Simulation summary

Al5 Mn1 Ru6 (space group Cmmm) by r2SCAN => volume 13.2 Å³/atom
In6 Pt4 Y1 (space group I-42m) by r2SCAN => states at the Fermi level per eV per atom of its element (Y 4d) 0.23, states at the Fermi level per eV per atom of its element (Pt 5d) 0.13, states at the Fermi level per eV per atom of its element (In 5s) 0.018, states at the Fermi level per eV per atom of its element (In 5p) 0.17
Ba2 In1 Sb1 Se5 (space group Cmc21), potassium on the barium site, at (0, 0.13, 0.38), Wyckoff 4a by DD-RSH-CAM (remark: By its imaginary polar vibration the perfect crystal would distort at 0 K, and these numbers are for the undistorted form) => transition level above valence band (0/-1) 0.00 eV, transition level below conduction band (0/-1) 1.71 eV
K2SnS6O21 (space group P-3), O vacancy, site 6g at 0.18 0.75 0.47, in the growth that favours it most by r2SCAN with HSE06 band edges (remark: further charges may be stable) => formation energy with Fermi level at valence band top (charge +1) -0.49 eV, formation energy with Fermi level at valence band top (charge 0) 0.53 eV